crystal  symmetry  case  method  remark  result
ZnIn2Se4  I-4  -  HSE06  -  magnetic moment 0.00 μB/atom
CoMnTe  F-43m  -  r²SCAN  -  local magnetic moment on Co 0.17 Bohr magnetons; local magnetic moment on Mn 3.75 Bohr magnetons
Y2Ag2USe6  P-1  -  r2SCAN+rVV10  -  mean atoms-in-molecules (AIM) basin volume for Ag 20.5 Å^3; mean atoms-in-molecules (AIM) basin volume for Y 15.2 Å^3; mean atoms-in-molecules (AIM) basin volume for U 20.4 Å^3; mean atoms-in-molecules (AIM) basin volume for Se 33.6 Å^3
C6H6CdN8O4  C2/c  -  r2SCAN+rVV10  -  electron effective mass m* 21.00 m₀
Fe9ZnGe2  I4/mmm  -  r²SCAN  -  mass density 8.16 g/cm3
HfNbCrN3  C2/m  -  MS-PBEl  not the ground state  magnetic moment 0.39 μB/atom
Hf4InSn  Cmmm  -  r²SCAN  -  nearest-neighbour Hf–In distance 3.04 Å; nearest-neighbour Hf–Sn distance 3.04 Å
KCaVO4  Pna21  temperature: 300  Boltzmann equation in r2SCAN  -  mean relative spectral width of the phonon modes at room temperature from Boltzmann transport theory at the r²SCAN level 14.66 %
TiVZn4  F-43m  -  HSE06  not the ground state  cell volume per atom 15.0 Å³ per atom
Sr2RuO5  Pnma  (001)-oriented surface, top layer Sr, then O  r²SCAN  -  specific surface energy 0.55 J/m²
FeGaRh2O6  Pc  -  r2SCAN+U  -  E_form -1.41 eV atom⁻¹
Ba3NbAs3O  Pnma  -  r2SCAN + spin-orbit coupling  -  spin splitting of the valence band 0.00 meV; linear-in-k valence-band spin-splitting parameter 0.00 eV Å; conduction-band spin splitting 0.00 meV; spin-splitting parameter α of the conduction band 0.00 eV Å